DFT results

Mg2TeSe [P3m1], at 300 K; r²SCAN+rVV10; κph 12 W m⁻¹ K⁻¹; lattice thermal conductivity κ_pure of isotopically pure material 12 W m⁻¹ K⁻¹; lattice thermal conductivity κL for 100 nm grains 6.0 W m⁻¹ K⁻¹; lattice thermal diffusivity αL 8.9 mm²/s; constant-volume heat capacity 1.30 MJ/(m³ K); specific-heat-weighted anharmonic phonon linewidth in percent of frequency 0.90
Sr₃Fe₂O₅Br₂ [I4/mmm, no. 139], T/K = 300; r²SCAN+U+rVV10; lattice contribution to the thermal conductivity parallel to a 4.0 W m⁻¹ K⁻¹; b-axis lattice thermal conductivity 4.0 W m⁻¹ K⁻¹
ScAsS₃ [Pnma, no. 62], T/K = 300; r²SCAN+rVV10; lattice contribution to the thermal conductivity parallel to a 1.8 W m⁻¹ K⁻¹; b-axis lattice thermal conductivity 8.7 W m⁻¹ K⁻¹; κ_lat (c axis) 1.1 W m⁻¹ K⁻¹
orthorhombic CuTa₂O₆, T/K = 600; r2SCAN; κph 4.7 W m⁻¹ K⁻¹; lattice thermal conductivity κ_pure of isotopically pure material 4.7 W m⁻¹ K⁻¹; lattice thermal conductivity κL for 100 nm grains 4.0 W m⁻¹ K⁻¹; lattice thermal diffusivity αL 1.4 mm²/s; constant-volume heat capacity 3.24 MJ/(m³ K); specific-heat-weighted anharmonic phonon linewidth in percent of frequency 4.6
A15 Mo₃Al [Pm-3n, no. 223], T/K = 600; r2SCAN (remark: metallic, and in good metals electrons carry most of the heat; by r2SCAN, their part is 34 W/(m K) at 300 K; the lattice part leaves out scattering by electrons, so may be too high); κph 27 W m⁻¹ K⁻¹; lattice thermal conductivity κ_pure of isotopically pure material 33 W m⁻¹ K⁻¹; lattice thermal conductivity κL for 100 nm grains 15 W m⁻¹ K⁻¹; lattice thermal diffusivity αL 10 mm²/s; constant-volume heat capacity 2.66 MJ/(m³ K); specific-heat-weighted anharmonic phonon linewidth in percent of frequency 0.78
ScSi₄B₁₈C [C2/m, no. 12], T/K = 600; r2SCAN; κph 6.9 W m⁻¹ K⁻¹; lattice thermal conductivity κ_pure of isotopically pure material 7.2 W m⁻¹ K⁻¹; lattice thermal conductivity κL for 100 nm grains 4.9 W m⁻¹ K⁻¹; lattice thermal diffusivity αL 2.0 mm²/s; constant-volume heat capacity 3.53 MJ/(m³ K); specific-heat-weighted anharmonic phonon linewidth in percent of frequency 1.1
PtGe₂ [Pnnm, no. 58], T/K = 600; r2SCAN (remark: metallic, and in good metals electrons carry most of the heat; by r2SCAN, their part is 27 W/(m K) at 300 K; the lattice part leaves out scattering by electrons, so may be too high); κph 3.3 W m⁻¹ K⁻¹; lattice thermal conductivity κ_pure of isotopically pure material 3.3 W m⁻¹ K⁻¹; lattice thermal conductivity κL for 100 nm grains 2.3 W m⁻¹ K⁻¹; lattice thermal diffusivity αL 1.4 mm²/s; constant-volume heat capacity 2.31 MJ/(m³ K); specific-heat-weighted anharmonic phonon linewidth in percent of frequency 4.3
VSb(PO₄)₂ [P2₁/m, no. 11], T/K = 300; r²SCAN+U; κph 3.4 W m⁻¹ K⁻¹; lattice thermal conductivity κ_pure of isotopically pure material 3.4 W m⁻¹ K⁻¹; lattice thermal conductivity κL for 100 nm grains 2.6 W m⁻¹ K⁻¹; lattice thermal diffusivity αL 1.6 mm²/s; constant-volume heat capacity 2.12 MJ/(m³ K); specific-heat-weighted anharmonic phonon linewidth in percent of frequency 2.0
Li₂MnO₂ [P-3m1, no. 164], T/K = 300; r²SCAN+U; κph 7.3 W m⁻¹ K⁻¹; lattice thermal conductivity κ_pure of isotopically pure material 7.3 W m⁻¹ K⁻¹; lattice thermal conductivity κL for 100 nm grains 5.3 W m⁻¹ K⁻¹; lattice thermal diffusivity αL 2.1 mm²/s; constant-volume heat capacity 3.41 MJ/(m³ K); specific-heat-weighted anharmonic phonon linewidth in percent of frequency 3.7
ordered Sn₀.₂₅Ge₀.₇₅ [P-4m2, no. 115], T/K = 600; r2SCAN (remark: metallic, and in good metals electrons carry most of the heat; the lattice part leaves out scattering by electrons, so may be too high); κph 14 W m⁻¹ K⁻¹; lattice thermal conductivity κ_pure of isotopically pure material 15 W m⁻¹ K⁻¹; lattice thermal conductivity κL for 100 nm grains 6.7 W m⁻¹ K⁻¹; lattice thermal diffusivity αL 8.8 mm²/s; constant-volume heat capacity 1.58 MJ/(m³ K); specific-heat-weighted anharmonic phonon linewidth in percent of frequency 1.2
MgMoN2 [P63/mmc], at 600 K; r2SCAN; lattice contribution to the thermal conductivity parallel to a 31 W m⁻¹ K⁻¹; b-axis lattice thermal conductivity 31 W m⁻¹ K⁻¹; κ_lat (c axis) 13 W m⁻¹ K⁻¹
Sr₃PbNiO₆ [R-3c, no. 167], T/K = 600; r²SCAN+U; lattice contribution to the thermal conductivity parallel to a 2.0 W m⁻¹ K⁻¹; b-axis lattice thermal conductivity 2.0 W m⁻¹ K⁻¹; κ_lat (c axis) 3.0 W m⁻¹ K⁻¹